Simulation summary

With r2SCAN, we obtain for Ru1 Si2 (No. 225) a calculated density of 5.84 g/cm3, an energy above the lowest-energy combination of other phases of 331 meV atom⁻¹, an energy of cohesion of 5.45 eV atom⁻¹ and a total density of states (TDOS) at EF of 0.78 per eV per atom.

With r2SCAN, we obtain for B2 C1 N2 (No. 160) a calculated density of 3.50 g/cm3 and an energy of cohesion of 6.89 eV atom⁻¹.

With HSE06, we obtain for Ba3 N1 S1 (No. 12) a calculated density of 4.34 g/cm3 and an energy above the lowest-energy combination of other phases of 97 meV atom⁻¹.

With PBE, we obtain for CeNi2 (Imma) a calculated density of 8.28 g/cm3, an energy above the lowest-energy combination of other phases of 73 meV atom⁻¹, an energy of cohesion of 4.93 eV atom⁻¹ and a total density of states (TDOS) at EF of 1.82 per eV per atom.

Calculations on P4O9 (R3) with PBE yield a calculated density of 1.77 g/cm3, an energy above the lowest-energy combination of other phases of 20 meV atom⁻¹ and an energy of cohesion of 5.08 eV atom⁻¹.

Calculations on B3 Fe2 H2 O8 (No. 8) with r2SCAN+U yield a calculated density of 4.03 g/cm3 and an energy above the lowest-energy combination of other phases of 55 meV atom⁻¹.

Calculations on O3 Sb1 Sc1 (No. 62) with r2SCAN yield a calculated density of 5.55 g/cm3, an energy above the lowest-energy combination of other phases of 154 meV atom⁻¹ and an energy of cohesion of 5.50 eV atom⁻¹.

With LDA, we obtain for Ba3GeO5 (I4/mcm) a calculated density of 6.410 g/cm3, an average nearest-neighbor distance ⟨dNN⟩ of 2.157 Å, a length of lattice vector c of 11.49 Å and a ⟨dNN⟩ (Ge site, 4-fold coordination) of 1.754 Å. As measured, Ba3GeO5 (tetragonal) has a density of 5.79 g/cm³.

Calculations on Ni11 P5 (No. 1) with r2SCAN yield a calculated density of 7.41 g/cm3, an energy above the lowest-energy combination of other phases of 19 meV atom⁻¹, an energy of cohesion of 4.74 eV atom⁻¹ and a total density of states (TDOS) at EF of 0.52 per eV per atom.

With PBEsol, we obtain for Ca1 Nb3 O6 (No. 182) a calculated density of 5.29 g/cm3 and a total density of states (TDOS) at EF of 0.23 per eV per atom.

Calculations on bismuth orthophosphate (BiPO₄) (No. 8) with r2SCAN yield a calculated density of 6.28 g/cm3 and an energy of cohesion of 4.91 eV atom⁻¹. As measured, BiPO4 (P21/m) has a density of 6.323 g/cm³.

With r2SCAN, we obtain for LaOsPH (P4/nmm) a calculated density of 9.04 g/cm3, an energy of cohesion of 5.37 eV atom⁻¹ and a total density of states (TDOS) at EF of 0.43 per eV per atom.

Calculations on Cl6 Fe1 Li1 Tl2 (No. 225) with r2SCAN+U+rVV10 yield a calculated density of 4.87 g/cm3.

Calculations on Rh1 Te8 (No. 148) with r2SCAN+rVV10 yield a calculated density of 6.67 g/cm3, an energy of cohesion of 2.85 eV atom⁻¹ and a total density of states (TDOS) at EF of 0.505 per eV per atom.

With r2SCAN, we obtain for Ge1 Hf1 Si1 (No. 63) a calculated density of 9.10 g/cm3, an energy above the lowest-energy combination of other phases of 47 meV atom⁻¹, an energy of cohesion of 5.52 eV atom⁻¹ and a total density of states (TDOS) at EF of 0.20 per eV per atom.

Calculations on europium(II) tetraborate (EuB₄O₇) (No. 31) with r2SCAN yield a calculated density of 5.07 g/cm3 and an energy of cohesion of 6.65 eV atom⁻¹.

Calculations on Y5Pd2In4 (Pbam) with r2SCAN yield a calculated density of 6.91 g/cm3, an energy above the lowest-energy combination of other phases of -1 meV atom⁻¹, an energy of cohesion of 4.29 eV atom⁻¹ and a total density of states (TDOS) at EF of 0.58 per eV per atom.

Calculations on Ca25 Mg2 O27 (No. 166) with r2SCAN+rVV10 yield a calculated density of 3.42 g/cm3, an energy above the lowest-energy combination of other phases of 27 meV atom⁻¹ and an energy of cohesion of 5.75 eV atom⁻¹.

With r2SCAN+rVV10, we obtain for Li2 Mn4 Se5 (No. 82) a calculated density of 4.16 g/cm3, an energy above the lowest-energy combination of other phases of 47 meV atom⁻¹ and an energy of cohesion of 3.80 eV atom⁻¹.

Calculations on KMgAs (P63/mmc) with PBE yield a calculated density of 2.53 g/cm3 and an energy of cohesion of 2.34 eV atom⁻¹.

With r2SCAN+rVV10, we obtain for Cl10 K4 O1 W2 (No. 139) a calculated density of 3.43 g/cm3, an energy above the lowest-energy combination of other phases of -26 meV atom⁻¹ and an energy of cohesion of 3.97 eV atom⁻¹.

Calculations on Li1 O4 Sc1 Ti1 (No. 74) with r2SCAN+U yield a calculated density of 3.43 g/cm3 and an energy above the lowest-energy combination of other phases of 43 meV atom⁻¹.

With r2SCAN, we obtain for La1 O6 Sr1 Ti2 (No. 121) a calculated density of 5.77 g/cm3, an energy above the lowest-energy combination of other phases of -12 meV atom⁻¹, an energy of cohesion of 6.73 eV atom⁻¹ and a total density of states (TDOS) at EF of 0.29 per eV per atom.

With r2SCAN+rVV10, we obtain for ordered Ba₀.₅Sr₀.₅Cl₂ (No. 31) a calculated density of 3.73 g/cm3, an energy above the lowest-energy combination of other phases of 11 meV atom⁻¹ and an energy of cohesion of 4.54 eV atom⁻¹.